1. InK$_{3}$Nb$_{2}$O$_{8}$ (P$\bar{3}$m1, No. 164): HSE06+BSE binding energy of the lowest direct exciton 1.446 eV, energy of the lowest bright exciton 4.534 eV, refractive index at 589 nm with excitons 1.886
2. Ge$_{2}$Hf$_{5}$Sb$_{2}$ (Cmce, No. 64): r2SCAN meta-GGA magnetic moment 0.00 μB/atom
3. CaZrSn2O7 (C2): DFT (PBEsol) bulk modulus 101 GPa
4. Mg$_{2}$(PO$_{4}$)(OH)·3H$_{2}$O (P2$_{1}$/c, No. 14): r2SCAN meta-GGA elastic constant (C44) 39.5 GPa, elastic constant (C55) 34.1 GPa, elastic constant (C66) 37.0 GPa, elastic constant (C15) 4.2 GPa, elastic constant (C25) 8.0 GPa, elastic constant (C35) 9.1 GPa
5. NNi$_{4}$Zn (C2/c, No. 15): r2SCAN meta-GGA plasma frequency 2.94 eV, rms Fermi velocity 2.44 ×10⁵ m/s, resistivity times mean free path 15.0 ×10⁻¹⁶ Ω m², lowest plasma frequency 2.47 eV, highest plasma frequency 3.47 eV, resistivity times mean free path along best axis 11.0 ×10⁻¹⁶ Ω m²
6. BaO$_{16}$Ti$_{8}$ (C2/c, No. 15): r2SCAN+U electron mass (along b) 4.1 m_e, electron mass (at 15° from a) 9.6 m_e, electron mass (at 15° from the normal to the ab plane) 37 m_e
7. SbPS4 (P-1), (011) surface: r2SCAN+rVV10 surface energy 0.12 J/m2
8. Br$_{2}$NbS$_{2}$ (C2/m, No. 12), T = 600 K: r2SCAN+rVV10 median speed (heat carriers along the best direction) 2.3 km/s, median lifetime (heat carriers along the best direction) 8.0 ps
9. Zr2Co (Cmcm): r2SCAN meta-GGA resistivity times mean free path along worst axis 18.5 ×10⁻¹⁶ Ω m²
10. ThNi$_{2}$ (10$\bar{1}$1) (P6/mmm) with an Al (111) (Fm$\bar{3}$m) overlayer, lattice match 2: r2SCAN+rVV10 work of separation 2.95 J/m², shortest distance across 2.32 Å, contact potential 0.791 eV
11. CuSiYb (P6$_{3}$/mmc, No. 194): r2SCAN meta-GGA (remark: metallic, and in good metals electrons carry most of the heat) bulk over shear modulus 1.70, longitudinal sound speed 4.28 km/s, transverse sound speed 2.45 km/s, mean sound speed 2.73 km/s, Debye temperature 306 K, minimum lattice thermal conductivity 0.73 W/(m K)
12. GeS (100) (Pnma) with a Na$_{2}$HgO$_{2}$ (110) (I4/mmm) overlayer: r2SCAN+rVV10 work of separation 0.441 J/m², shortest distance across 1.99 Å, interface dipole -1.35 eV